Computed values

Formula, Space group, Method, Result
Mn2IrPd4Zn5, P4/mmm, DFT-r2SCAN, largest local moment 3.85 Bohr magnetons; spontaneous magnetization 0.00 T; abs((N_↑ − N_↓)/(N_↑ + N_↓)) at E_F 0.00 %; energy of the lowest non-ferromagnetic order relative to the ferromagnetic state -252 meV per magnetic atom
tetragonal Fe4O5, No. 87, r2SCAN+U, largest local moment 3.70 Bohr magnetons; spontaneous magnetization 0.00 T; energy of the lowest non-ferromagnetic order relative to the ferromagnetic state -89 meV per magnetic atom
monoclinic SnCr5, No. 12, DFT-r2SCAN, largest local moment 3.14 Bohr magnetons; spontaneous magnetization 0.00 T; abs((N_↑ − N_↓)/(N_↑ + N_↓)) at E_F 0.00 %
MnCo, Pm-3m, DFT-r2SCAN, largest local moment 3.02 Bohr magnetons; abs((N_↑ − N_↓)/(N_↑ + N_↓)) at E_F 85 %; energy of the lowest non-ferromagnetic order relative to the ferromagnetic state 48 meV per magnetic atom
monoclinic Nb3TaNi4Sb4O24, No. 3, r2SCAN+U, largest local moment 1.72 Bohr magnetons; spontaneous magnetization 0.00 T; energy of the lowest non-ferromagnetic order relative to the ferromagnetic state -4 meV per magnetic atom
orthorhombic Co4La2Ba2O11, No. 47, DFT-HSE06, largest local moment 2.97 Bohr magnetons; spontaneous magnetization 0.00 T
cubic BeMn3, No. 223, DFT-r2SCAN, largest local moment 2.97 Bohr magnetons; spontaneous magnetization 0.00 T; abs((N_↑ − N_↓)/(N_↑ + N_↓)) at E_F 0.00 %; energy of the lowest non-ferromagnetic order relative to the ferromagnetic state -184 meV per magnetic atom
tetragonal CrPtSbO6, No. 102, DFT-HSE06, largest local moment 2.43 Bohr magnetons; spontaneous magnetization 0.00 T; energy of the lowest non-ferromagnetic order relative to the ferromagnetic state -2 meV per magnetic atom